First-principles data

- Tm5Ni2In4 [Pbam]: DFT (r2SCAN) unit cell volume 488.2 Å³, number of atoms in the cell 22
- InBi [P6_3mc]: DFT-PBEsol unit-cell volume 151.7 Å³, number of atoms in the cell 4, volume per atom 37.93 Å³
- Ti2SiMoC4 [P3m1]: PET-OMat-S (machine-learned potential) unit-cell volume 99.86 Å³, number of atoms in the cell 8, volume per atom 12.48 Å³
- P2O5 [C2/c]: DFT-PBEsol unit cell volume (Z = 4) 266.8 Å³
- Cs3AsO4 [Pnma]: DFT (r2SCAN) cell volume V (32 atoms) 753.3 Å³
- KFeSeS [C2/m]: DFT (r2SCAN) unit-cell volume (16 atoms) 433.3 Å³, volume per atom 27.08 Å³
- SrCl4 [P-1]: hybrid DFT (HSE06) conventional cell volume 314.8 Å³, number of formula units Z 2
- TaCu5Au4 [C2/m]: SevenNet-0 (machine-learned potential) volume of the conventional unit cell (20 atoms) 301.5 Å³, volume per atom 15.07 Å³
- cubic Y2O3 [Ia-3]: DFT-PBEsol conventional cell volume 1173 Å³, number of atoms in the cell 80, volume per atom 14.66 Å³
- SrLaCuO4 [Fmm2]: DFT-PBEsol volume of the unit cell 361.2 Å³, number of formula units Z 4, volume per atom 12.90 Å³
- V2Al5C5 [P6_3/mmc]: DFT (r2SCAN) conventional cell volume 259.4 Å³, number of atoms in the cell 24
- cubic CsCaBr3: DFT-PBEsol cell volume V 179.8 Å³, number of formula units Z 1